First-principles data

Within HSE06, the barium scandium iridium oxide Ba₂ScIrO₆ (space group #225) is found to have a maximum absolute site-projected moment within Ir spheres of 0.91 μB and a maximum absolute site-projected moment within O spheres of 0.11 μB.
Within r2SCAN, the (114) surface of Zr4NiSi4 (space group C2/m) (no spin) is found to have a workfunction of 4.18 eV.
MgZr5In3 (space group P63/mcm) was studied in r2SCAN, where its average QTAIM charge of Zr equals 0.80 e and its average QTAIM charge of In equals -1.72 e.
Within vdW-DF-cx, the V-Sn compound VSn (space group #139) is found to have a calculated bandgap energy of 0.00 eV.
Within HSE06, LiCdPTe₄ (space group #82) is found to have a volume of 34.3 A^3/atom.
Within HSE06, the Hf-Pd-Hg compound Hf₄PdHg (space group #123) is found to have an electronic density of states near the Fermi level (within about 0.2 eV) of 0.457 states/eV per atom.
The (022̄7) face of yttrium zirconium nitride Y₃Zr₂N₄ (space group #164) was studied in PBEsol, where its workfunction equals 2.57 eV.
Sr8Cu2Au (space group C2/m) was studied in r2SCAN, where its average QTAIM charge of Sr equals 0.82 e, its average QTAIM charge of Cu equals -2.13 e and its average QTAIM charge of Au equals -2.32 e.
The (101̄1) face of iron rhodium silicide FeRh₄Si₂ (space group #166) (d_slab = 6.9 Å) was studied in PBEsol+DMFT, where its largest screened d-shell local moment in the paramagnetic phase equals 2.813 μB and its largest instantaneous d-electron local moment equals 2.979 μB.
Within HSE06 + SOC, negative charge carriers (e⁻) in sodium lithium sulfide NaLiS (space group #129) is found to have a maximum power factor divided by relaxation time at 900 K with a Seebeck coefficient magnitude of at least 100 μV/K of 12 ×10¹⁰ W/(m K² s).
Within r2SCAN shifted to the HSE06 gap, the silver vanadium tungsten oxide AgVWO₆ (space group #163) is found to have a refractive index at 589 nm (E ⊥ c) of 3.81 and a n (E ∥ c, λ = 589 nm) of 3.86.
the Cs-Rb-Mg-Pb compound CsRb₃Mg₂Pb₂ (space group #6) was studied in r2SCAN, where its vibrational Helmholtz energy A_vib at 50 K equals 12 meV atom⁻¹, its vibrational Helmholtz energy A_vib at 100 K equals 0.0 meV atom⁻¹, its vibrational Helmholtz energy A_vib at 200 K equals -40 meV atom⁻¹, its vibrational Helmholtz energy A_vib at 298 K equals -91 meV atom⁻¹, its vibrational Helmholtz energy A_vib at 600 K equals -292 meV atom⁻¹ and its vibrational Helmholtz energy A_vib at 1000 K equals -620 meV atom⁻¹.
the Lu-Fe-Sn compound LuFe₆Sn₆ (space group #191) was studied in r2SCAN, where its incompressibility equals 105 GPa.
BaCa2Br6 (space group P-31m) (+2.4% uniaxial strain along [0001], other dimensions held) was studied in PBEsol (remark: without LO-TO splitting), where its highest optical phonon frequency at Γ equals 207 cm^-1.
Within HSE06, Nd₂Ta₂O₇Cl₂ (space group #12) (remark: 4f moments left out) is found to have a magnetic moment per atom of 0.00 μB/atom.
The Al 2p3/2 photoelectron line of aluminum antimonide AlSb (space group #216) was studied in HSE06, where its binding energy relative to the valence band maximum equals 72.92 eV.
CdS (space group P63mc) was studied in r2SCAN+rVV10, where its average QTAIM charge of Cd equals 0.94 e and its average QTAIM charge of S equals -0.94 e.
Within HSE06 + SOC, ordered In₀.₅Al₀.₅Sb (space group #122) is found to have an intrinsic thermopower at 600 K of -543 μV K⁻¹ and an intrinsic thermopower at 900 K of -355 μV K⁻¹.
LaAg3Se3 (space group R-3) was studied in r2SCAN+rVV10 shifted to the HSE06 gap, where its calculated energy difference ΔE (absorption onset minus band gap) equals 0.07 eV, its direct-transition absorption onset at α = 10 × 10⁴ cm⁻¹ equals 2.96 eV, its direct-transition absorption coefficient α(589 nm) equals 2.0 per μm and its maximum theoretical PV efficiency for a 0.5-micrometer-thick absorber (direct absorption only) equals 23.3 %.
ordered NiSb₀.₅As₀.₅ (space group #57) was studied in r2SCAN, where its 3d-projected electron count per Ni site in the occupied bands equals 8.9, its nickel 3d band centre (filled states only, Fermi level at zero) equals -2.37 eV, its 5s-projected electron count per Sb site in the occupied bands equals 1.7, its antimony 5s band centre (filled states only, Fermi level at zero) equals -10.06 eV, its 5p-projected electron count per Sb site in the occupied bands equals 3.4 and its antimony 5p band centre (filled states only, Fermi level at zero) equals -4.25 eV.
Within r2SCAN, the Fe-Ni-Au compound FeNi₂Au (space group #166) is found to have a volume of 13.1 A^3/atom.
Rb2CaCdF6 (space group Pmc21) was studied in r2SCAN, where its E_ST(h⁺) equals 0.77 eV, its depth of the in-gap state of the self-trapped hole equals 2.01 eV and its hole polaron migration barrier equals 0.09 eV.
BaGeO₃ (space group #148) was studied in r2SCAN, where its volume equals 14.1 A^3/atom.
Al4Sb3P (space group P-43m) was studied in r2SCAN, where its largest normal-mode wavenumber at the simulation cell's Brillouin-zone center equals 363.4 cm^-1.
Se on Br's site in RbTi2Br9 (space group P2/c) (site 2f at 0.5 0.46 0.25) was studied in r2SCAN+rVV10 with HSE06 band edges, where its emission FWHM at 300 K for hole capture in charge state -1 equals 0.42 eV.
Within r2SCAN+rVV10, Pm3̄m YMg(100) deposited on Fd3̄m MgIn₂S₄(100) (remark: this method failed a lab check: work of separation) is found to have a work of separation of 3.54 J m-2.
H₂AlCl₅ (space group #1) was studied in r2SCAN+D3(BJ), where its formation energy per atom equals -1.19 eV/atom.
Within r2SCAN, the Ti-V-W compound TiV₁₄W (space group #65) is found to have an ω_p of 5.09 eV, a root mean square (RMS) electron velocity on the Fermi surface of 3.15 ×10⁵ m/s, a bulk resistivity × electron mean free path of 6.71 ×10⁻¹⁶ Ω m², a smallest principal plasma frequency of 4.25 eV, a max. plasma freq. of 6.13 eV and a resistivity scaling figure of merit ρλ for the best axis of 4.58 ×10⁻¹⁶ Ω m².
K₂Na₂SiO₄ (space group #12) was studied in PBEsol, where its min. optical phonon freq. at Γ (imag. as negative) equals -293.6 cm^-1.
Within r2SCAN, the lanthanum bismuth oxide LaBiO₃ (space group #161) is found to have a volume of 17.1 A^3/atom.
Within PBEsol, the V-Mo compound V₅Mo (space group #164) is found to have an electronic density of states near the Fermi level (within about 0.2 eV) of 1.414 states/eV per atom.
Hf3Sn (space group Pm-3n) (on the lattice of Nb3Sn) was studied in PBEsol, where its min. optical phonon freq. at Γ (imag. as negative) equals 94.29 cm^-1.